r²SCAN+U run on lithium manganese silicate (Li2MnSiO4) in Pc, T/K = 300 finished: lattice thermal conductivity (a) = 8.8 W/(m K), lattice thermal conductivity (b) = 7.0 W/(m K), lattice thermal conductivity (c) = 7.8 W/(m K)
r2SCAN meta-GGA run on calcium pyrovanadate (Ca2V2O7) in P-1, T/K = 600 finished: lattice thermal conductivity (a) = 1.8 W/(m K), lattice thermal conductivity (b) = 1.6 W/(m K), lattice thermal conductivity (c) = 1.4 W/(m K)
r2SCAN meta-GGA run on LaPaN2Te in I4mm, T/K = 600 finished: lattice thermal conductivity = 3.8 W/(m K), isotopically pure lattice thermal conductivity = 3.8 W/(m K), lattice thermal conductivity in 100 nm grains = 3.3 W/(m K), lattice thermal diffusivity = 2.0 mm²/s, isochoric heat capacity = 1.87 MJ/(m³ K), heat capacity weighted anharmonic linewidth percent of frequency = 3.0
r2SCAN meta-GGA run on SrSc4Si5O17 in P2_1/m, T/K = 600 finished: lattice thermal conductivity = 2.5 W/(m K), isotopically pure lattice thermal conductivity = 2.5 W/(m K), lattice thermal conductivity in 100 nm grains = 2.2 W/(m K), lattice thermal diffusivity = 0.81 mm²/s, isochoric heat capacity = 3.07 MJ/(m³ K), heat capacity weighted anharmonic linewidth percent of frequency = 3.9
r²SCAN+U run on nickel metaphosphate (NiP2O6) in C2/c, T/K = 300 finished: lattice thermal conductivity = 8.0 W/(m K), isotopically pure lattice thermal conductivity = 8.0 W/(m K), lattice thermal conductivity in 100 nm grains = 5.8 W/(m K), lattice thermal diffusivity = 3.4 mm²/s, isochoric heat capacity = 2.34 MJ/(m³ K), heat capacity weighted anharmonic linewidth percent of frequency = 1.5
r²SCAN+rVV10 run on CaY2Te2Se2 in P2/m, T/K = 300 finished: lattice thermal conductivity (a) = 4.6 W/(m K), lattice thermal conductivity (b) = 5.3 W/(m K), lattice thermal conductivity (c) = 3.2 W/(m K)
r2SCAN meta-GGA run on Zn4MnSe4S in Imm2, T/K = 300 finished: lattice thermal conductivity = 12 W/(m K), isotopically pure lattice thermal conductivity = 13 W/(m K), lattice thermal conductivity in 100 nm grains = 5.4 W/(m K), lattice thermal diffusivity = 7.2 mm²/s, isochoric heat capacity = 1.73 MJ/(m³ K), heat capacity weighted anharmonic linewidth percent of frequency = 1.2
r²SCAN+U run on strontium chromium oxide (Sr3Cr2O6) in I4/mmm, T/K = 600 finished: lattice thermal conductivity = 2.7 W/(m K), isotopically pure lattice thermal conductivity = 2.7 W/(m K), lattice thermal conductivity in 100 nm grains = 2.4 W/(m K), lattice thermal diffusivity = 0.96 mm²/s, isochoric heat capacity = 2.87 MJ/(m³ K), heat capacity weighted anharmonic linewidth percent of frequency = 5.5
r²SCAN+U run on silver manganese oxide (AgMnO2) in C2/m, T/K = 300 finished: lattice thermal conductivity (a) = 8.9 W/(m K), lattice thermal conductivity (b) = 34 W/(m K), lattice thermal conductivity (c) = 26 W/(m K)
r²SCAN+U+rVV10 run on potassium manganese bromide (K4MnBr6) in R-3c, T/K = 300 finished: lattice thermal conductivity (a) = 0.45 W/(m K), lattice thermal conductivity (b) = 0.45 W/(m K), lattice thermal conductivity (c) = 0.63 W/(m K)
r²SCAN+rVV10 run on 4H-lead iodide, T/K = 300 finished: lattice thermal conductivity = 0.70 W/(m K), isotopically pure lattice thermal conductivity = 0.70 W/(m K), lattice thermal conductivity in 100 nm grains = 0.57 W/(m K), lattice thermal diffusivity = 0.72 mm²/s, isochoric heat capacity = 0.97 MJ/(m³ K), heat capacity weighted anharmonic linewidth percent of frequency = 4.7
r2SCAN meta-GGA run on Cu2SiS3 in Cmc2_1, T/K = 300 finished: lattice thermal conductivity = 6.0 W/(m K), isotopically pure lattice thermal conductivity = 6.0 W/(m K), lattice thermal conductivity in 100 nm grains = 2.2 W/(m K), lattice thermal diffusivity = 2.9 mm²/s, isochoric heat capacity = 2.07 MJ/(m³ K), heat capacity weighted anharmonic linewidth percent of frequency = 3.0 [measured: thermal conductivity = 2.3 W/(m K) (high-temperature form, 300 K)]
r2SCAN meta-GGA run on rocksalt cerium nitride, T/K = 300 finished: lattice thermal conductivity = 18 W/(m K), isotopically pure lattice thermal conductivity = 18 W/(m K), lattice thermal conductivity in 100 nm grains = 11 W/(m K), lattice thermal diffusivity = 7.8 mm²/s, isochoric heat capacity = 2.30 MJ/(m³ K), heat capacity weighted anharmonic linewidth percent of frequency = 1.4
r²SCAN+U run on CrRhGeO6 in P42nm, at 300 K finished: lattice thermal conductivity (a) = 32 W/(m K), lattice thermal conductivity (b) = 32 W/(m K), lattice thermal conductivity (c) = 40 W/(m K)
r2SCAN meta-GGA run on ErScS3 in Pnma, at 600 K finished: lattice thermal conductivity (a) = 1.2 W/(m K), lattice thermal conductivity (b) = 1.1 W/(m K), lattice thermal conductivity (c) = 0.98 W/(m K)
r2SCAN meta-GGA run on YBi2O4Br in P4/mmm, T/K = 600 finished: lattice thermal conductivity (a) = 4.8 W/(m K), lattice thermal conductivity (b) = 4.8 W/(m K), lattice thermal conductivity (c) = 0.85 W/(m K)
r2SCAN meta-GGA run on bismuth gold oxide (BiAuO3) in Pbcm, T/K = 300 finished: lattice thermal conductivity = 1.7 W/(m K), isotopically pure lattice thermal conductivity = 1.7 W/(m K), lattice thermal conductivity in 100 nm grains = 1.5 W/(m K), lattice thermal diffusivity = 0.72 mm²/s, isochoric heat capacity = 2.29 MJ/(m³ K), heat capacity weighted anharmonic linewidth percent of frequency = 5.2
r2SCAN meta-GGA run on SrHfWO6 in P-31c, at 600 K finished: lattice thermal conductivity (a) = 2.4 W/(m K), lattice thermal conductivity (b) = 2.4 W/(m K), lattice thermal conductivity (c) = 1.4 W/(m K)
r2SCAN meta-GGA run on BaCuO2(O2) in P-1, at 300 K finished: lattice thermal conductivity = 2.7 W/(m K), isotopically pure lattice thermal conductivity = 2.7 W/(m K), lattice thermal conductivity in 100 nm grains = 2.0 W/(m K), lattice thermal diffusivity = 1.2 mm²/s, isochoric heat capacity = 2.20 MJ/(m³ K)
r2SCAN meta-GGA run on bismuth magnesium indium oxide (BiMg2InO6) in R3, T/K = 300 finished: lattice thermal conductivity (a) = 11 W/(m K), lattice thermal conductivity (b) = 11 W/(m K), lattice thermal conductivity (c) = 11 W/(m K)
r²SCAN+rVV10 run on K2Cd2OSe2 in C2/m, T/K = 300 finished: lattice thermal conductivity (a) = 1.3 W/(m K), lattice thermal conductivity (b) = 1.4 W/(m K), lattice thermal conductivity (c) = 0.96 W/(m K)
r²SCAN+U run on sodium manganese oxide (Na5MnO4) in Pmn2_1, T/K = 300 finished: lattice thermal conductivity = 2.1 W/(m K), isotopically pure lattice thermal conductivity = 2.1 W/(m K), lattice thermal conductivity in 100 nm grains = 1.7 W/(m K), lattice thermal diffusivity = 0.79 mm²/s, isochoric heat capacity = 2.64 MJ/(m³ K), heat capacity weighted anharmonic linewidth percent of frequency = 4.8
r2SCAN meta-GGA run on CsGa3 in I-4m2, at 600 K finished: lattice thermal conductivity (a) = 0.80 W/(m K), lattice thermal conductivity (b) = 0.80 W/(m K), lattice thermal conductivity (c) = 0.87 W/(m K)
r2SCAN meta-GGA run on thorium copper phosphide (ThCu2P2) in P-3m1, T/K = 600 finished: lattice thermal conductivity (a) = 4.0 W/(m K), lattice thermal conductivity (b) = 4.0 W/(m K), lattice thermal conductivity (c) = 2.1 W/(m K)